r2SCAN+rVV10 run on vertical HgI2/Mo0.75W0.25S2 heterostructure of monolayers finished: interlayer binding energy = 11.49 meV/Å^2, van der Waals gap = 3.53 Å, interface dipole potential step = -0.021 eV
r2SCAN+rVV10 run on ZrSSe on SnSe2 finished: interlayer binding energy = 13.30 meV/Å^2, van der Waals gap = 3.466 Å, interface dipole potential step = 0.07 eV